{"formula": "Al2Ga2N3Sb", "sg": "C2", "xc": "HSE06", "volume of the unit cell [Å³]": 227.3, "number of atoms in the cell": 16}
{"formula": "Sn16Cu15Cs", "sg": "P-3m1", "xc": "r2SCAN+rVV10", "volume of the unit cell [Å³]": 636.2, "number of formula units Z": 1, "volume per atom [Å³]": 19.88}
{"formula": "Ga2TeSe", "sg": "P3m1", "xc": "PBE+D3(BJ)", "volume of the unit cell (8 atoms) [Å³]": 217.1}
{"formula": "ordered NaTa0.5Nb0.5O3", "sg": "Imm2", "xc": "r2SCAN", "volume of the unit cell (20 atoms) [Å³]": 247.3, "volume per atom [Å³]": 12.37}
{"formula": "AlCuRu2", "sg": "Pmm2", "xc": "r2SCAN", "volume of the unit cell [Å³]": 53.02, "number of formula units Z": 1, "volume per atom [Å³]": 13.26}
{"formula": "CoLaGe3", "sg": "I4mm", "xc": "r2SCAN", "volume of the unit cell [Å³]": 186.9, "number of atoms in the cell": 10}
{"formula": "cubic cesium cadmium trichloride", "xc": "RPBE", "volume of the unit cell (5 atoms) [Å³]": 157.2, "volume per atom [Å³]": 31.44}
{"formula": "AlZnLa2", "sg": "P4/mmm", "xc": "r2SCAN", "volume of the unit cell [Å³]": 108.5, "number of atoms in the cell": 4}
{"formula": "Co2Pt", "sg": "Fd-3m", "xc": "BEEF-vdW", "volume of the unit cell (24 atoms) [Å³]": 306.5}
{"formula": "Nb2GeS", "sg": "Imm2", "xc": "PET-OMat-S (machine-learned potential)", "volume of the unit cell (8 atoms) [Å³]": 135.0}
{"formula": "Al3Ga3N3As2P", "sg": "P31m", "xc": "PBEsol", "volume of the unit cell [Å³]": 193.3, "number of formula units Z": 1}
{"formula": "Nb3YO9", "sg": "C2/c", "xc": "r2SCAN", "volume of the unit cell [Å³]": 1073, "number of formula units Z": 4}
{"formula": "InRhRuSb4", "sg": "P2_1/c", "xc": "r2SCAN+rVV10", "volume of the unit cell (Z = 8) [Å³]": 1272, "volume per atom [Å³]": 22.71}
{"formula": "Fe2LuO4", "sg": "R-3m", "xc": "r2SCAN", "volume of the unit cell (hexagonal axes) [Å³]": 252.8, "number of formula units Z": 3}
{"formula": "InAgMgTe3", "sg": "Cm", "xc": "HSE06", "volume of the unit cell (12 atoms) [Å³]": 409.5}
{"formula": "BaZrSe3 (barium zirconium selenide)", "sg": "Pnma", "xc": "r2SCAN+rVV10", "volume of the unit cell [Å³]": 562.4, "number of formula units Z": 4}
{"formula": "hexagonal close-packed metallic rhodium", "xc": "SevenNet-0 (machine-learned potential)", "volume of the unit cell (2 atoms) [Å³]": 28.53}
{"formula": "Pd4VSi", "sg": "Pmmn", "xc": "PBE", "remark": "not the ground state", "volume of the unit cell (12 atoms) [Å³]": 176.3}
{"formula": "wurtzite AlN", "sg": "P63mc", "xc": "r2SCAN", "volume of the unit cell [Å³]": 41.60, "number of formula units Z": 2}
{"formula": "TaFeNi2", "sg": "Amm2", "xc": "PBEsol", "volume of the unit cell (Z = 4) [Å³]": 189.3, "volume per atom [Å³]": 11.83}
{"formula": "ordered AlAs0.25Sb0.75", "sg": "P-4m2", "xc": "PBEsol", "volume of the unit cell [Å³]": 221.1, "number of atoms in the cell": 8}
{"formula": "Nb6Fe7", "sg": "R-3m", "xc": "PET-OMat-S (machine-learned potential)", "volume of the unit cell (hexagonal axes) [Å³]": 554.0, "number of formula units Z": 3, "volume per atom [Å³]": 14.20}
{"formula": "Cu5Pd2Rh", "sg": "I4/mmm", "xc": "r2SCAN", "volume of the unit cell (16 atoms) [Å³]": 203.4}
{"formula": "LiBiTi2O6", "sg": "P4mm", "xc": "vdW-DF3-opt1", "volume of the unit cell (10 atoms) [Å³]": 124.0}